r2SCAN+rVV10 predicts that C2/m NbSb2(001) on I-42d CdSnP2(110) (remark: this method failed a lab check: work of separation) has an interface separation energy of 2.23 J m-2.
r2SCAN+rVV10 predicts that LiF (100)/Ba<sub>2</sub>ZrO<sub>4</sub> (001) has an interface separation energy of 0.516 J m-2, a smallest cross-interface atomic separation of 1.92 Å and an interface dipole of 0.643 eV.
r2SCAN+rVV10 predicts that LaNi<sub>2</sub> (110)/Cu<sub>2</sub>SnTe<sub>3</sub> (010) has an interface separation energy of 2.37 J m-2, a smallest cross-interface atomic separation of 2.45 Å and a contact potential V<sub>c</sub> of -1.99 eV.
r2SCAN+rVV10 predicts that SrO (100)/RbDyO<sub>2</sub> (10-14) has an interface separation energy of 1.42 J m-2, a smallest cross-interface atomic separation of 2.38 Å and an interface dipole of -0.00206 eV.
r2SCAN+rVV10 predicts that Ru(0001) on Sc-ended ScB2(11−21) (aluminium diboride structure) has a work of interfacial separation per unit area of 3.38 J m-2, a W<sub>adh</sub> (upper limit 2 × metal surface energy) of 3.38 J m-2, a contact angle of 88 ° and a vertical distance across the interface of 1.78 Å.
r2SCAN+rVV10 gives NaCl (110)/InS (100) an interface separation energy of 0.20 J m-2, a smallest cross-interface atomic separation of 2.81 Å and an interface dipole of -1.13 eV.
r2SCAN+rVV10 predicts that P42/nmc ZrO2(101) on Pmn21 AgCu2PS4(010) has an interface separation energy of 0.622 J m-2, a smallest cross-interface atomic separation of 2.03 Å and an interface dipole of -0.257 eV.
r2SCAN+rVV10 gives In (001)/Nb<sub>3</sub>Ge (100) an interface separation energy of 2.52 J m-2, a smallest cross-interface atomic separation of 2.77 Å and a contact potential V<sub>c</sub> of 0.265 eV.
r2SCAN+rVV10 predicts that TlF (001)/CuGaSe<sub>2</sub> (101) has an interface separation energy of 0.445 J m-2, a smallest cross-interface atomic separation of 1.83 Å and an interface dipole of -0.955 eV.
r2SCAN+rVV10 predicts that BaCu<sub>2</sub>S<sub>2</sub> (001)/CaMgC<sub>2</sub>O<sub>6</sub> (10-14) has an interface separation energy of 0.690 J m-2, a smallest cross-interface atomic separation of 2.03 Å and an interface dipole of 0.773 eV.
r2SCAN+rVV10 gives In (001)/ZrTe<sub>3</sub> (001) an interface separation energy of 0.611 J m-2, a smallest cross-interface atomic separation of 3.13 Å and a contact potential V<sub>c</sub> of -0.863 eV.
r2SCAN+rVV10 gives Mg<sub>3</sub>P<sub>2</sub> (110)/InP (110) an interface separation energy of 1.65 J m-2, a smallest cross-interface atomic separation of 2.48 Å and an interface dipole of -0.60 eV.
r2SCAN+rVV10 gives Co<sub>2</sub>Si (101)/InSe (0001) [P-6m2] (remark: this method failed a lab check: work of separation) an interface separation energy of 1.03 J m-2.
r2SCAN+rVV10 predicts that C2/m TiO(20-1) on Pnma NiSi(111) has an interface separation energy of 2.89 J m-2, a smallest cross-interface atomic separation of 2.00 Å and a contact potential V<sub>c</sub> of -1.67 eV.
r2SCAN+rVV10 predicts that Li (110)/TaGe<sub>2</sub> (10-10), lattice match 2 has an interface separation energy of 2.32 J m-2, a smallest cross-interface atomic separation of 2.51 Å and a contact potential V<sub>c</sub> of -1.38 eV.
r2SCAN+rVV10 gives Hf<sub>2</sub>Si (211)/cubic GaN (110) (remark: this method failed a lab check: work of separation) an interface separation energy of 2.77 J m-2.
r2SCAN+rVV10 gives InSb (111)A/Bi<sub>2</sub>Te<sub>3</sub> (0001) an interface separation energy of 0.40 J m-2 and a smallest cross-interface atomic separation of 3.12 Å.
r2SCAN+rVV10 predicts that P42/mnm TaO2(110) on Im-3m W(110) has an interface separation energy of 2.97 J m-2, a smallest cross-interface atomic separation of 2.00 Å and a contact potential V<sub>c</sub> of -1.12 eV.
r2SCAN+rVV10 predicts that Sb<sub>2</sub>S<sub>3</sub> (100)/ZnGeP<sub>2</sub> (110) has an interface separation energy of 0.54 J m-2, a smallest cross-interface atomic separation of 2.13 Å and an interface dipole of -0.44 eV.
r2SCAN+rVV10 predicts that hexagonal NbN (10-10)/TbPO<sub>4</sub> (100) (remark: this method failed a lab check: work of separation) has an interface separation energy of 0.677 J m-2.
r2SCAN+rVV10 gives CaWO<sub>4</sub> (001)/B<sub>6</sub>O (01-12) an interface separation energy of 2.19 J m-2, a smallest cross-interface atomic separation of 1.46 Å and an interface dipole of -1.65 eV.
r2SCAN+rVV10 predicts that LaS (100)/AlGa<sub>3</sub>N<sub>4</sub> (010) [wurtzite (11-20)] (remark: this method failed a lab check: work of separation) has an interface separation energy of 1.22 J m-2.
r2SCAN+rVV10 predicts that HgF<sub>2</sub> (100)/Sr<sub>2</sub>TiO<sub>4</sub> (001) has an interface separation energy of 1.47 J m-2, a smallest cross-interface atomic separation of 2.21 Å and an interface dipole of 4.68 eV.
r2SCAN+rVV10 predicts that InSe (0001) [P6<sub>3</sub>/mmc]/Ba<sub>3</sub>P<sub>2</sub>O<sub>8</sub> (0001) has an interface separation energy of 0.22 J m-2, a smallest cross-interface atomic separation of 3.39 Å and an interface dipole of 0.41 eV.
r2SCAN+rVV10 gives Ca<sub>3</sub>PN (110)/InGaAs<sub>2</sub> (112) [zincblende (110)] an interface separation energy of 0.821 J m-2, a smallest cross-interface atomic separation of 2.15 Å and an interface dipole of -2.16 eV.
r2SCAN+rVV10 predicts that Fd-3m Si(100) on Fm-3m SnF3(100) has an interface separation energy of 0.98 J m-2 and a smallest cross-interface atomic separation of 1.67 Å.
r2SCAN+rVV10 predicts that Pna21 ZnGeN2(010) on Pmc21 AlGaN2(100) [wurtzite (11-20)] has an interface separation energy of 4.68 J m-2, a smallest cross-interface atomic separation of 1.86 Å and an interface dipole of 0.689 eV.
r2SCAN+rVV10 gives AlF<sub>3</sub> (01-12)/ZnO (10-10) an interface separation energy of 0.961 J m-2, a smallest cross-interface atomic separation of 1.93 Å and an interface dipole of 1.77 eV.
r2SCAN+rVV10 gives GdTaO<sub>4</sub> (010)/SrGd<sub>2</sub>O<sub>4</sub> (100) an interface separation energy of 0.93 J m-2, a smallest cross-interface atomic separation of 1.94 Å and an interface dipole of 1.94 eV.
r2SCAN+rVV10 predicts that the Ag (111)–RuO<sub>2</sub> (101) interface has a work of interfacial separation per unit area of 1.31 J m-2, a W<sub>adh</sub> (upper limit 2 × metal surface energy) of 1.31 J m-2, a contact angle of 87 ° and a vertical distance across the interface of 1.94 Å.
r2SCAN+rVV10 predicts that P63/mmc Co(10-10) on Fm-3m Co2MnGa(100) has an interface separation energy of 4.53 J m-2, a smallest cross-interface atomic separation of 2.17 Å and a contact potential V<sub>c</sub> of 0.45 eV.
r2SCAN+rVV10 gives Al (100)/t-ZrO<sub>2</sub> (100), lattice match 4 (remark: this method failed a lab check: work of separation) an interface separation energy of 1.15 J m-2.